First-principles data

MACE-MPA-0 (machine-learned potential) predicts that HfZrPt16 (C2/m) has a compression modulus of 241 GPa.
r2SCAN predicts that YCo<sub>4</sub>B<sub>4</sub> (P4<sub>2</sub>/n) has a compression modulus of 224 GPa.